Computed values

compound	symmetry	case	method	result	experiment
tetragonal TiGa2	I4_1/amd	-	r2SCAN	energy above hull 0.0 meV/atom; cohesive energy 3.94 eV/atom; states at Fermi level 0.31 per eV per atom; unenhanced Sommerfeld coefficient 2.19 mJ/(mol K²); density 6.74 g/cm³	-
rhombohedral Zr2NiZn16	R3m	-	r2SCAN	energy above hull 32 meV/atom; cohesive energy 2.28 eV/atom; states at Fermi level 0.29 per eV per atom; unenhanced Sommerfeld coefficient 13.1 mJ/(mol K²); density 7.78 g/cm³	-
tetragonal CaAg2O4	I4_1/a	-	r²SCAN, harmonic, at constant volume	harmonic heat capacity at 298 K by r2SCAN 137.9 J/(mol K)	-
orthorhombic InBi5	Cmmm	-	r²SCAN+rVV10	energy above hull 163 meV/atom; cohesive energy 2.41 eV/atom; states at Fermi level 0.58 per eV per atom; unenhanced Sommerfeld coefficient 8.16 mJ/(mol K²); density 10.41 g/cm³; formation energy with spin-orbit coupling 0.151 eV/atom	-
tetragonal La2PdAgAs2O2	P-4m2	-	r2SCAN	energy above hull 68 meV/atom; cohesive energy 5.20 eV/atom; states at Fermi level 0.48 per eV per atom; unenhanced Sommerfeld coefficient 9.04 mJ/(mol K²); density 7.32 g/cm³	-
monoclinic V4W2Ga3C3	C2/c	-	r2SCAN	energy above hull 34 meV/atom; cohesive energy 5.89 eV/atom; states at Fermi level 0.48 per eV per atom; unenhanced Sommerfeld coefficient 13.7 mJ/(mol K²); density 9.23 g/cm³; formation energy with spin-orbit coupling -0.388 eV/atom	-
hexagonal FeGaB	P-6m2	-	PET-OMat, harmonic, on a structure that the potential relaxed and DFT didn't	ratio of the lowest phonon gap's upper edge to its lower (1 if there is no gap) by a learned potential 1.1; zero-point energy by a learned potential 61.5 meV per atom; vibrational entropy at 298 K by a learned potential 71.1 J/(mol K)	-
orthorhombic NbSi	P2_12_12_1	-	r2SCAN	energy above hull 110 meV/atom; cohesive energy 6.09 eV/atom; states at Fermi level 0.36 per eV per atom; unenhanced Sommerfeld coefficient 1.70 mJ/(mol K²); density 6.39 g/cm³	-
Mn2WSi	P4/mmm	-	r2SCAN	energy above hull 219 meV/atom; cohesive energy 4.81 eV/atom; states at Fermi level 0.24 per eV per atom; unenhanced Sommerfeld coefficient 2.28 mJ/(mol K²); density 11.15 g/cm³; formation energy with spin-orbit coupling -0.036 eV/atom	-
trigonal Hf3TaC2As2	P3m1	-	r2SCAN	energy above hull 31 meV/atom; cohesive energy 7.01 eV/atom; states at Fermi level 0.39 per eV per atom; unenhanced Sommerfeld coefficient 7.36 mJ/(mol K²); density 12.05 g/cm³; formation energy with spin-orbit coupling -1.009 eV/atom	-
In2Ta2NbS6	R32	-	r2SCAN	energy above hull 2 meV/atom; cohesive energy 5.17 eV/atom; states at Fermi level 0.25 per eV per atom; unenhanced Sommerfeld coefficient 6.4 mJ/(mol K²); density 5.89 g/cm³; formation energy with spin-orbit coupling -1.081 eV/atom	-
rhombohedral Hf2BBi	R-3m	-	r2SCAN	energy above hull 47 meV/atom; cohesive energy 5.82 eV/atom; states at Fermi level 0.57 per eV per atom; unenhanced Sommerfeld coefficient 5.40 mJ/(mol K²); density 12.34 g/cm³; formation energy with spin-orbit coupling -0.509 eV/atom	-
monoclinic PtSnS4	C2/m	-	r²SCAN+rVV10	vibrational entropy (50 K) 13.8 J/(mol K); vibrational entropy (100 K) 43.8 J/(mol K); vibrational entropy (200 K) 108.6 J/(mol K); vibrational entropy (298 K) 158.4 J/(mol K); vibrational entropy (600 K) 256.2 J/(mol K); vibrational entropy (1000 K) 331.2 J/(mol K)	-
tetragonal Pd6SbTe2	I4mm	(001) plane strained biaxially by +1%	PBEsol+DMFT	electronic heat capacity coefficient γ 8.793 mJ/(mol K²)	-
cubic CrGa4	Im-3m	-	r2SCAN	energy above hull 0.0 meV/atom; cohesive energy 3.07 eV/atom; states at Fermi level 0.08 per eV per atom; unenhanced Sommerfeld coefficient 0.90 mJ/(mol K²); density 6.26 g/cm³	-
orthorhombic Ag5Ga3	Pmm2	-	r2SCAN	energy above hull 51 meV/atom; cohesive energy 2.82 eV/atom; states at Fermi level 0.26 per eV per atom; unenhanced Sommerfeld coefficient 4.96 mJ/(mol K²); density 9.13 g/cm³	-
hexagonal GdFe4B	P6/mmm	-	r2SCAN	isochoric heat capacity (50 K) 24.0 J/(mol K); isochoric heat capacity (100 K) 70.8 J/(mol K); isochoric heat capacity (200 K) 115.2 J/(mol K); isochoric heat capacity (298 K) 131.4 J/(mol K); isochoric heat capacity (600 K) 144.6 J/(mol K); isochoric heat capacity (1000 K) 147.6 J/(mol K)	-
hexagonal Y3Mg3Ag2	P-62m	-	r2SCAN	energy above hull 64 meV/atom; cohesive energy 3.08 eV/atom; states at Fermi level 0.91 per eV per atom; unenhanced Sommerfeld coefficient 17.28 mJ/(mol K²); density 4.52 g/cm³	-
orthorhombic dicobalt germanide (Co2Ge)	Pnma	-	r2SCAN	energy above hull 81 meV/atom; cohesive energy 4.43 eV/atom; states at Fermi level 0.58 per eV per atom; unenhanced Sommerfeld coefficient 4.08 mJ/(mol K²); density 9.30 g/cm³	Co2Ge (hexagonal, P63/mmc): density = 8.91 g/cm³
Lu2SiO5	P21/c	-	r2SCAN	isochoric heat capacity (50 K) 24.0 J/(mol K); isochoric heat capacity (100 K) 61.6 J/(mol K); isochoric heat capacity (200 K) 113.6 J/(mol K); isochoric heat capacity (298 K) 144.0 J/(mol K); isochoric heat capacity (600 K) 180.0 J/(mol K); isochoric heat capacity (1000 K) 192.0 J/(mol K)	-
rhombohedral PtO2N2	R-3m	-	r²SCAN+rVV10	vibrational entropy (50 K) 14.0 J/(mol K); vibrational entropy (100 K) 41.0 J/(mol K); vibrational entropy (200 K) 84.5 J/(mol K); vibrational entropy (298 K) 118.0 J/(mol K); vibrational entropy (600 K) 189.5 J/(mol K); vibrational entropy (1000 K) 247.5 J/(mol K)	-
LaRhH6	R-3m	-	r2SCAN	entropy at 298.15 K 107.12 J/(mol K)	-
monoclinic NaGeTaO5	C2/c	-	r2SCAN	vibrational entropy (50 K) 14.4 J/(mol K); vibrational entropy (100 K) 47.2 J/(mol K); vibrational entropy (200 K) 112.8 J/(mol K); vibrational entropy (298 K) 167.2 J/(mol K); vibrational entropy (600 K) 285.6 J/(mol K); vibrational entropy (1000 K) 381.6 J/(mol K)	-
hexagonal Mg3Y3RhAgAu	P-6	-	PBEsol+DMFT	electronic heat capacity coefficient γ 19.089 mJ/(mol K²)	-
cubic Co3NiSi8	Pm-3m	-	r²SCAN, harmonic, at constant volume	harmonic heat capacity at 298 K by r2SCAN 251 J/(mol K)	-
tetragonal InGeNbO6	P4_2nm	-	r2SCAN	isochoric heat capacity (50 K) 18.9 J/(mol K); isochoric heat capacity (100 K) 59.4 J/(mol K); isochoric heat capacity (200 K) 127.8 J/(mol K); isochoric heat capacity (298 K) 165.6 J/(mol K); isochoric heat capacity (600 K) 206.1 J/(mol K); isochoric heat capacity (1000 K) 217.8 J/(mol K)	-
tetragonal Ti2MoNi	P4/mmm	-	PBEsol+DMFT	electronic heat capacity coefficient γ 10.332 mJ/(mol K²)	-
HfRhPdCu	Pmmm	-	r2SCAN	energy above hull 0.0 meV/atom; cohesive energy 5.65 eV/atom; states at Fermi level 0.17 per eV per atom; unenhanced Sommerfeld coefficient 1.56 mJ/(mol K²); density 12.62 g/cm³; formation energy with spin-orbit coupling -0.705 eV/atom	-
orthorhombic Ga3PAs2	Imm2	-	PBEsol	lowest optical phonon at the zone centre (negative if imaginary) 78.67 cm⁻¹; mean linear thermal expansion coefficient at 300 K 5.757 10⁻⁶/K; mean Grüneisen parameter at 300 K 0.739; heat capacity at constant pressure at 300 K 137.28 J/(mol K); entropy at 298.15 K 184.80 J/(mol K)	-
tetragonal Cs4USe5	I4	-	r²SCAN+rVV10	isochoric heat capacity (50 K) 153 J/(mol K); isochoric heat capacity (100 K) 210 J/(mol K); isochoric heat capacity (200 K) 238 J/(mol K); isochoric heat capacity (298 K) 244 J/(mol K); isochoric heat capacity (600 K) 248 J/(mol K); isochoric heat capacity (1000 K) 249 J/(mol K)	-
monoclinic iron(II,III) sulfide (Fe3S4)	C2/m	-	PBEsol+DMFT	electronic heat capacity coefficient γ 59.906 mJ/(mol K²)	-
tetragonal RuCo2Ni2Al5	P4mm	-	PBEsol+DMFT	electronic heat capacity coefficient γ 14.73 mJ/(mol K²)	-